Simulation summary

When hexagonal PtIn$_{6}$Bi$_{2}$ [P$\bar{6}$2m] is calculated with r2SCAN+rVV10, the nearest neighbours (Pt–In) is 2.84 Å and the nearest neighbours (In–Bi) is 3.12 Å.

When monoclinic K$_{2}$Tl$_{3}$PuO$_{6}$ [C2/m] is calculated with r²SCAN, the nearest neighbours (Pu–O) is 1.95 Å, the nearest neighbours (Tl–O) is 2.50 Å and the nearest neighbours (K–O) is 2.66 Å.

When rhombohedral TlCr(PO$_{4}$)$_{2}$ [R$\bar{3}$] is calculated with r2SCAN+U, the nearest neighbours (P–O) is 1.53 Å, the nearest neighbours (Cr–O) is 1.89 Å and the nearest neighbours (Tl–O) is 2.81 Å.

We ran r²SCAN on trigonal La$_{6}$RhIr [P$\bar{3}$1c] and found that its nearest neighbours (La–Ir) is 2.87 Å and its nearest neighbours (La–Rh) is 2.88 Å.

When orthorhombic ordered MgGe$_{0.5}$Si$_{0.5}$N$_{2}$ [Pmn2$_{1}$] is calculated with r²SCAN, the nearest neighbours (Si–N) is 1.74 Å, the nearest neighbours (Ge–N) is 1.84 Å and the nearest neighbours (Mg–N) is 2.03 Å.

When cubic Ca$_{4}$Al$_{6}$PoO$_{12}$ [I$\bar{4}$3m] is calculated with r²SCAN, the nearest neighbours (Al–O) is 1.75 Å, the nearest neighbours (Ca–O) is 2.29 Å and the nearest neighbours (Ca–Po) is 3.20 Å.

We ran r2SCAN+rVV10 on BaCdS2 [Pnma] and found that its nearest neighbours (Cd–S) is 2.50 Å and its nearest neighbours (Ba–S) is 3.14 Å.

When monoclinic TlCuOsO$_{5}$ [C2/c] is calculated with r2SCAN+U, the nearest neighbours (Os–O) is 1.83 Å, the nearest neighbours (Cu–O) is 1.90 Å and the nearest neighbours (Tl–O) is 2.52 Å.

When tetragonal Ti$_{2}$MoZn [P4/mmm] is calculated with r²SCAN, the nearest neighbours (Ti–Mo) is 2.72 Å and the nearest neighbours (Ti–Zn) is 2.72 Å.

When UBa2K2S6 [C2/m, #12] is calculated with r2SCAN+rVV10, the nearest neighbours (U–S) is 2.55 Å, the nearest neighbours (Ba–S) is 3.09 Å and the nearest neighbours (K–S) is 3.16 Å.

When Cs2Pb2Te2Se [C2/m] is calculated with r2SCAN+rVV10, the nearest neighbours (Pb–Se) is 2.78 Å, the nearest neighbours (Pb–Te) is 3.06 Å and the nearest neighbours (Cs–Se) is 3.63 Å.

When orthorhombic Cs$_{3}$TlBi$_{2}$ [Ibam] is calculated with r2SCAN+rVV10, the nearest neighbours (Tl–Bi) is 3.07 Å and the nearest neighbours (Cs–Bi) is 3.80 Å.

When monoclinic Mg$_{2}$Rh$_{3}$Ga$_{2}$ [C2/m] is calculated with r²SCAN, the nearest neighbours (Rh–Ga) is 2.47 Å and the nearest neighbours (Mg–Rh) is 2.66 Å.

When orthorhombic ordered Ba$_{0.25}$Sr$_{0.75}$O [Cmmm] is calculated with r²SCAN, the nearest neighbours (Sr–O) is 2.57 Å and the nearest neighbours (Ba–O) is 2.68 Å.

When Mn7YO12 [Im-3, #204] is calculated with r²SCAN, the nearest neighbours (Mn–O) is 1.93 Å and the nearest neighbours (Y–O) is 2.60 Å.

We ran r2SCAN+U on Mn2Mo3O8 [P63mc] and found that its nearest neighbours (Mo–O) is 1.96 Å and its nearest neighbours (Mn–O) is 2.03 Å.

When VW5Mo2 [I4/mmm] is calculated with r²SCAN, the nearest neighbours (V–W) is 2.72 Å, the nearest neighbours (W–Mo) is 2.72 Å and the nearest neighbours (W–W) is 2.72 Å.

When LiCrAl6 [P4/mmm] is calculated with r²SCAN, the nearest neighbours (Cr–Al) is 2.76 Å, the nearest neighbours (Al–Al) is 2.77 Å and the nearest neighbours (Li–Al) is 2.79 Å.

We ran r2SCAN+rVV10 on monoclinic CsNpTe$_{2}$Cl [P2$_{1}$/m] and found that its nearest neighbours (Np–Cl) is 2.59 Å, its nearest neighbours (Np–Te) is 3.00 Å and its nearest neighbours (Cs–Cl) is 3.37 Å.

When SrMnP2O7 [P21/c] is calculated with r2SCAN+U, the nearest neighbours (P–O) is 1.51 Å, the nearest neighbours (Mn–O) is 2.07 Å and the nearest neighbours (Sr–O) is 2.56 Å.

We ran r2SCAN+U on trigonal SrCeInCl$_{6}$ [P$\bar{3}$1c] and found that its nearest neighbours (Ce–Cl) is 2.78 Å, its nearest neighbours (Sr–Cl) is 2.90 Å and its nearest neighbours (In–Cl) is 3.21 Å.

We ran r2SCAN+rVV10 on hexagonal La$_{3}$MgAlSe$_{7}$ [P6$_{3}$] and found that its nearest neighbours (Al–Se) is 2.35 Å, its nearest neighbours (Mg–Se) is 2.71 Å and its nearest neighbours (La–Se) is 2.99 Å.

We ran r²SCAN on hexagonal ZnGa$_{3}$Al$_{3}$ [P6$_{3}$/m] and found that its nearest neighbours (Ga–Al) is 2.76 Å and its nearest neighbours (Zn–Ga) is 2.78 Å.

When orthorhombic CuAg$_{2}$Zn$_{3}$ [Cmmm] is calculated with r²SCAN, the nearest neighbours (Cu–Zn) is 2.54 Å and the nearest neighbours (Ag–Zn) is 2.63 Å.